{"formula": "ZrTaTi2V2Ru2", "sg": "P-4m2, no. 115", "xc": "HSE06", "magnetic moment [μB/formula unit]": 0.00}
{"formula": "V2FePt9", "sg": "P4/mmm", "xc": "PBEsol", "remark": "other calculations of this phase find no net moment", "magnetic moment [μB/formula unit]": 6.38}
{"formula": "Mn5RuAl3B6", "sg": "Amm2", "xc": "r2SCAN", "magnetic moment [μB/formula unit]": 0.00}
{"formula": "Mn3Fe4Ni", "sg": "C2/m, no. 12", "xc": "RPBE", "remark": "doubtful; another spin order may be lower", "magnetic moment [μB/formula unit]": 13.03}
{"formula": "Cr2OSCl2", "sg": "Pmm2, no. 25", "xc": "SCAN", "remark": "another spin order may be lower", "magnetic moment [μB/formula unit]": 6.0}
{"formula": "FeB-type MnB", "sg": "Pnma, no. 62", "xc": "HSE06+D3", "magnetic moment [μB/formula unit]": 3.01}
{"formula": "EuSnF7", "sg": "P21, no. 4", "xc": "SOGGA", "magnetic moment [μB/formula unit]": 6.00}
{"formula": "BaTcO3Cl3", "sg": "P31c, no. 159", "xc": "r2SCAN+rVV10", "magnetic moment [μB/formula unit]": 0.00}
{"formula": "Ni6RuZn", "sg": "I41/amd", "xc": "r2SCAN", "magnetic moment [μB/formula unit]": 5.05}
{"formula": "AgAu3O6", "sg": "P1", "xc": "r2SCAN", "magnetic moment [μB/formula unit]": 0.00}
{"formula": "FeSc2Ge2", "sg": "Immm, no. 71", "xc": "HSE06", "remark": "another spin order may be lower", "magnetic moment [μB/formula unit]": 2.31}
{"formula": "NaCeSe2", "sg": "R-3m", "xc": "r2SCAN", "magnetic moment [μB/formula unit]": 1.0}
{"formula": "TlMnTiF7", "sg": "Cmcm, no. 63", "xc": "PBE+U", "remark": "another spin order may be lower", "magnetic moment [μB/formula unit]": 5.0}
{"formula": "UIr2Ge2", "sg": "P4/nmm, no. 129", "xc": "r2SCAN", "magnetic moment [μB/formula unit]": 0.00}
{"formula": "AgPb2Br5", "sg": "C2/c, no. 15", "xc": "r2SCAN+rVV10", "magnetic moment [μB/formula unit]": 0.00}
{"formula": "CdS", "sg": "Pm-3n", "xc": "PBE", "magnetic moment [μB/formula unit]": 0.00}
{"formula": "WFe3", "sg": "Pm-3m, no. 221", "xc": "PBEsol", "remark": "another spin order may be lower", "magnetic moment [μB/formula unit]": 1.84}
{"formula": "Ta4Nb2Hg2C3", "sg": "R-3m, no. 166", "xc": "r2SCAN", "magnetic moment [μB/formula unit]": 0.00}
{"formula": "Rb2YUS4", "sg": "P2/m, no. 10", "xc": "r2SCAN+rVV10", "magnetic moment [μB/formula unit]": 3.00}
{"formula": "Tb2Pd2In", "sg": "Immm, no. 71", "xc": "r2SCAN", "remark": "4f moments left out", "magnetic moment [μB/formula unit]": 0.00}
{"formula": "CuGaSi2", "sg": "Cmmm, no. 65", "xc": "r2SCAN", "magnetic moment [μB/formula unit]": 0.00}
{"formula": "Hf2NbTe2", "sg": "I4/mmm, no. 139", "xc": "PBE", "magnetic moment [μB/formula unit]": 0.00}
{"formula": "Ba5Nb2O10", "sg": "C2, no. 5", "xc": "BEEF-vdW", "magnetic moment [μB/formula unit]": 0.00}
{"formula": "Na3ReO5", "sg": "P3121, no. 152", "xc": "HSE06", "magnetic moment [μB/formula unit]": 0.00}
{"formula": "SrBiScHfO6", "sg": "Pc, no. 7", "xc": "r2SCAN", "magnetic moment [μB/formula unit]": 0.00}
{"formula": "BaHgS2", "sg": "R-3m, no. 166", "xc": "r2SCAN+rVV10", "magnetic moment [μB/formula unit]": 0.00}
{"formula": "SrMgSiO4", "sg": "Pnma, no. 62", "xc": "r2SCAN", "magnetic moment [μB/formula unit]": 0.00}
{"formula": "POCl2F", "sg": "C2/m, no. 12", "xc": "r2SCAN+rVV10", "magnetic moment [μB/formula unit]": 0.00}
{"formula": "WH2", "sg": "P63mc, no. 186", "xc": "r2SCAN", "magnetic moment [μB/formula unit]": 0.00}
{"formula": "ScBeAlC2", "sg": "P3m1, no. 156", "xc": "r2SCAN", "magnetic moment [μB/formula unit]": 0.00}
{"formula": "YMnAl", "sg": "Imma, no. 74", "xc": "r2SCAN", "magnetic moment [μB/formula unit]": 0.00}
{"formula": "VRuRhGe", "sg": "I-4m2, no. 119", "xc": "r2SCAN", "magnetic moment [μB/formula unit]": 0.51}